Calculated properties

crystal, symmetry, system, theory, remark, result
Ru9Al3B8, P-62m, -, r²SCAN, -, energy above hull 30 meV/atom; cohesive energy 6.30 eV/atom; states at Fermi level 0.30 per eV per atom; unenhanced Sommerfeld coefficient 14.2 mJ/(mol K²); density 8.51 g/cm³
Hf2Rh5PtB, P4/mmm, -, "r²SCAN, quasi-harmonic to first order, at constant pressure, with the electrons' part, if any", -, heat capacity at constant pressure at 300 K by r2SCAN 209.7 J/(mol K)
SrMg3O4, Cmmm, -, PET-OMAD-S (machine-learned potential), -, lowest optical phonon at the zone centre (negative if imaginary) 140.2 cm⁻¹; mean linear thermal expansion coefficient at 300 K 15.67 10⁻⁶/K; mean Grüneisen parameter at 300 K 2.032; heat capacity at constant pressure at 300 K 168.40 J/(mol K); entropy at 298.15 K 159.84 J/(mol K)
Sc4MgAgIn2, R-3m, -, r²SCAN, -, energy above hull 18 meV/atom; cohesive energy 3.58 eV/atom; states at Fermi level 0.83 per eV per atom; unenhanced Sommerfeld coefficient 15.60 mJ/(mol K²); density 5.16 g/cm³
TiAg3, P63/mmc, -, PBEsol+DMFT, -, electronic heat capacity coefficient γ 21.452 mJ/(mol K²)
ZrMn6AlSn5, P-6m2, -, r²SCAN, -, energy above hull 21 meV/atom; cohesive energy 3.63 eV/atom; states at Fermi level 0.56 per eV per atom; unenhanced Sommerfeld coefficient 17.2 mJ/(mol K²); density 7.34 g/cm³; formation energy with spin-orbit coupling -0.166 eV/atom
Sr2YFeO5, Cmc21, -, r²SCAN+U, -, isochoric heat capacity (50 K) 32.4 J/(mol K); isochoric heat capacity (100 K) 88.2 J/(mol K); isochoric heat capacity (200 K) 155.7 J/(mol K); isochoric heat capacity (298 K) 186.3 J/(mol K); isochoric heat capacity (600 K) 213.3 J/(mol K); isochoric heat capacity (1000 K) 220.5 J/(mol K)
MgSi2Se5, Pmma, -, "PET-MAD, harmonic, on a structure that the potential relaxed and DFT didn't", -, ratio of the lowest phonon gap's upper edge to its lower (1 if there is no gap) by a learned potential 1.12; zero-point energy by a learned potential 37.9 meV per atom; vibrational entropy at 298 K by a learned potential 260.8 J/(mol K)
Sr2In2Sn, C2/m, -, r²SCAN, -, energy above hull 98 meV/atom; cohesive energy 2.92 eV/atom; states at Fermi level 0.28 per eV per atom; unenhanced Sommerfeld coefficient 3.30 mJ/(mol K²); density 5.18 g/cm³; formation energy with spin-orbit coupling -0.597 eV/atom
Ga2Al2Sb2O9, Pbam, -, r²SCAN, -, isochoric heat capacity (50 K) 38 J/(mol K); isochoric heat capacity (100 K) 104 J/(mol K); isochoric heat capacity (200 K) 208 J/(mol K); isochoric heat capacity (298 K) 272 J/(mol K); isochoric heat capacity (600 K) 340 J/(mol K); isochoric heat capacity (1000 K) 362 J/(mol K)
CaZn2In2, I4/mmm, -, r²SCAN, -, energy above hull 43 meV/atom; cohesive energy 2.31 eV/atom; states at Fermi level 0.36 per eV per atom; unenhanced Sommerfeld coefficient 4.20 mJ/(mol K²); density 5.97 g/cm³
Y4SiPS2, P2/m, -, r²SCAN, -, energy above hull 15 meV/atom; cohesive energy 5.68 eV/atom; states at Fermi level 0.21 per eV per atom; unenhanced Sommerfeld coefficient 4.00 mJ/(mol K²); density 4.36 g/cm³
NiSbAs, P21/c, -, GGA-PBEsol, -, lowest optical phonon at the zone centre (negative if imaginary) 55.60 cm⁻¹; mean linear thermal expansion coefficient at 300 K 9.476 10⁻⁶/K; mean Grüneisen parameter at 300 K 1.491; heat capacity at constant pressure at 300 K 72.18 J/(mol K); entropy at 298.15 K 99.51 J/(mol K)
ZnAl7, Fm-3m, -, r²SCAN, -, energy above hull 20 meV/atom; cohesive energy 3.31 eV/atom; states at Fermi level 0.28 per eV per atom; unenhanced Sommerfeld coefficient 5.36 mJ/(mol K²); density 3.35 g/cm³
Fe3Ni12Cu, P4/mmm, -, r²SCAN, -, energy above hull 10 meV/atom; cohesive energy 4.70 eV/atom; states at Fermi level 0.62 per eV per atom; unenhanced Sommerfeld coefficient 23.5 mJ/(mol K²); density 8.98 g/cm³
Pt2NiAgCo8, P2/m, -2% uniaxial deformation along [010], PBEsol+DMFT, -, electronic heat capacity coefficient γ 260.2 mJ/(mol K²)
YCr4Al8, I4/mmm, -, r²SCAN, -, energy above hull 0.0 meV/atom; cohesive energy 3.91 eV/atom; states at Fermi level 0.28 per eV per atom; unenhanced Sommerfeld coefficient 8.5 mJ/(mol K²); density 4.04 g/cm³
NiMn4N5, I4/m, -, "r²SCAN, harmonic", -, ratio of the lowest phonon gap's upper edge to its lower (1 if there is no gap) by r2SCAN 1.1; zero-point energy by r2SCAN 60.6 meV per atom; vibrational entropy at 298 K by r2SCAN 184 J/(mol K); harmonic heat capacity per volume at 298 K by r2SCAN 3.69 MJ/(m³·K)
N50Si40H10 glass (2.869 g/cc), -, -, r²SCAN+rVV10, a learned potential made the glass, vibrational entropy at 300 K 1.149 k_B per atom; zero-point energy 124 meV/atom
LiInSbS4, Imma, -, r²SCAN, -, energy above hull 52 meV/atom; cohesive energy 3.32 eV/atom; states at Fermi level 0.38 per eV per atom; unenhanced Sommerfeld coefficient 6.23 mJ/(mol K²); density 3.95 g/cm³; formation energy with spin-orbit coupling -0.699 eV/atom
YMg2Al, P4/mmm, -, r²SCAN, -, energy above hull 49 meV/atom; cohesive energy 3.01 eV/atom; states at Fermi level 0.49 per eV per atom; unenhanced Sommerfeld coefficient 4.68 mJ/(mol K²); density 2.98 g/cm³
NiPdZn2As2, P-4m2, -1.5% uniaxial deformation along [100], PBEsol+DMFT, -, electronic heat capacity coefficient γ 5.412 mJ/(mol K²)
NiZn3, I4/mmm, -, PBEsol+DMFT, -, electronic heat capacity coefficient γ 2.772 mJ/(mol K²)
Cu2As, P4/nmm, -, r²SCAN, -, isochoric heat capacity (50 K) 29.1 J/(mol K); isochoric heat capacity (100 K) 54.9 J/(mol K); isochoric heat capacity (200 K) 68.7 J/(mol K); isochoric heat capacity (298 K) 72.0 J/(mol K); isochoric heat capacity (600 K) 74.1 J/(mol K); isochoric heat capacity (1000 K) 74.7 J/(mol K)